Computed values

Crystal  Symmetry  Case  Theory  Remark  Result
ZnO  -  positive charge carriers (holes)  HSE06 + SOC  -  thermoelectric power at 900 K and a carrier density of 1e+19 cm⁻³ 600 μV K⁻¹; thermoelectric power at 900 K and a carrier density of 1e+20 cm⁻³ 402 μV K⁻¹
Mg2HgS3  Fdd2  negative charge carriers (e⁻)  r2SCAN + SOC  -  thermoelectric power at 900 K and a carrier density of 1e+18 cm⁻³ -473 μV K⁻¹; thermoelectric power at 900 K and a carrier density of 1e+19 cm⁻³ -279 μV K⁻¹; thermoelectric power at 900 K and a carrier density of 1e+20 cm⁻³ -114 μV K⁻¹
3R-MoSe2  R3m  positive charge carriers (holes)  HSE06 + SOC  -  thermoelectric power at 900 K and a carrier density of 1e+18 cm⁻³ 640 μV K⁻¹; thermoelectric power at 900 K and a carrier density of 1e+19 cm⁻³ 445 μV K⁻¹; thermoelectric power at 900 K and a carrier density of 1e+20 cm⁻³ 257 μV K⁻¹; thermoelectric power at 900 K and a carrier density of 1e+21 cm⁻³ 119 μV K⁻¹
Cd2ZnTe3  Cc  negative charge carriers (e⁻)  HSE06 + SOC  -  thermoelectric power at 900 K and a carrier density of 1e+18 cm⁻³ -356 μV K⁻¹; thermoelectric power at 900 K and a carrier density of 1e+19 cm⁻³ -174 μV K⁻¹
Zn3WN4  I-42m  positive charge carriers (holes)  r2SCAN + SOC  -  thermoelectric power at 900 K and a carrier density of 1e+18 cm⁻³ 814 μV K⁻¹; thermoelectric power at 900 K and a carrier density of 1e+19 cm⁻³ 615 μV K⁻¹; thermoelectric power at 900 K and a carrier density of 1e+20 cm⁻³ 418 μV K⁻¹; thermoelectric power at 900 K and a carrier density of 1e+21 cm⁻³ 224 μV K⁻¹
RbAu(SO4)2  P-1  positive charge carriers (holes)  HSE06 + SOC  -  thermoelectric power at 900 K and a carrier density of 1e+18 cm⁻³ 773 μV K⁻¹; thermoelectric power at 900 K and a carrier density of 1e+19 cm⁻³ 575 μV K⁻¹; thermoelectric power at 900 K and a carrier density of 1e+20 cm⁻³ 377 μV K⁻¹; thermoelectric power at 900 K and a carrier density of 1e+21 cm⁻³ 182 μV K⁻¹
KNaSe  Pnma  negative charge carriers (e⁻)  r2SCAN + SOC  -  thermoelectric power at 900 K and a carrier density of 1e+18 cm⁻³ -468 μV K⁻¹; thermoelectric power at 900 K and a carrier density of 1e+19 cm⁻³ -274 μV K⁻¹; thermoelectric power at 900 K and a carrier density of 1e+20 cm⁻³ -108 μV K⁻¹
Ba2ZnS3  Pnma  holes  HSE06 + SOC  -  thermoelectric power at 900 K and a carrier density of 1e+18 cm⁻³ 709 μV K⁻¹; thermoelectric power at 900 K and a carrier density of 1e+19 cm⁻³ 511 μV K⁻¹; thermoelectric power at 900 K and a carrier density of 1e+20 cm⁻³ 316 μV K⁻¹; thermoelectric power at 900 K and a carrier density of 1e+21 cm⁻³ 140 μV K⁻¹
AgBi2Se3Cl  P21/m  holes  HSE06 + SOC  -  thermoelectric power at 900 K and a carrier density of 1e+18 cm⁻³ 297 μV K⁻¹; thermoelectric power at 900 K and a carrier density of 1e+19 cm⁻³ 527 μV K⁻¹; thermoelectric power at 900 K and a carrier density of 1e+20 cm⁻³ 345 μV K⁻¹; thermoelectric power at 900 K and a carrier density of 1e+21 cm⁻³ 148 μV K⁻¹
C2H4AgN5O5  Cc  positive charge carriers (holes)  HSE06 + SOC  The holes are so heavy that they may hop rather than move in bands, which the calculation assumes  thermoelectric power at 900 K and a carrier density of 1e+18 cm⁻³ 819 μV K⁻¹; thermoelectric power at 900 K and a carrier density of 1e+19 cm⁻³ 620 μV K⁻¹; thermoelectric power at 900 K and a carrier density of 1e+20 cm⁻³ 422 μV K⁻¹; thermoelectric power at 900 K and a carrier density of 1e+21 cm⁻³ 222 μV K⁻¹
SiO2  P2_1/c  negative charge carriers (e⁻)  r2SCAN + SOC  -  thermoelectric power at 900 K and a carrier density of 1e+18 cm⁻³ -556 μV K⁻¹; thermoelectric power at 900 K and a carrier density of 1e+19 cm⁻³ -359 μV K⁻¹; thermoelectric power at 900 K and a carrier density of 1e+20 cm⁻³ -174 μV K⁻¹
MgHg2Se3  Imm2  negative charge carriers (e⁻)  r2SCAN + SOC  The undoped crystal's own electrons and holes change the coefficient by 10 μV/K or more up to 10¹⁸ per cm³ at 900 K, and the second set's often at heavier doping and lower temperature too. Those values hang on the gap, and on giving electrons and holes the same relaxation time. r2SCAN usually makes a gap too narrow. HSE06 gives these bands a gap of 0.88 eV  thermoelectric power at 900 K and a carrier density of 1e+18 cm⁻³ -224 μV K⁻¹; thermoelectric power at 900 K and a carrier density of 1e+19 cm⁻³ -151 μV K⁻¹